crystal; space group; system; theory; remark; result
ScTaPt₄; C2/m; -; r²SCAN; -; "electrons per atom (filled shells, Sc 3d) 1.8; band centre from the Fermi level (filled shells, Sc 3d) -2.65 eV; electrons per atom (filled shells, Ta 5d) 3.8; band centre from the Fermi level (filled shells, Ta 5d) -3.26 eV; electrons per atom (filled shells, Pt 5d) 9.0; band centre from the Fermi level (filled shells, Pt 5d) -3.49 eV"
Ra₂CuBr₆; P2₁/c; -; r2SCAN+U+rVV10; -; "other spins edge below the valence band top 0.13 eV; other spins edge above the conduction band bottom 3.45 eV"
Na8Ga2O7; P21/c; Mg on Na's site, site 4e at -0.0 0.23 0.13; HSE; further charges may be stable; "transition level above valence band (+1/0) 3.90 eV; transition level below conduction band (+1/0) 0.07 eV"
V2Mn3Al; Cmmm; -; r²SCAN; -; "log moment slope with log volume 1.21; hydrostatic bulk modulus 103 GPa"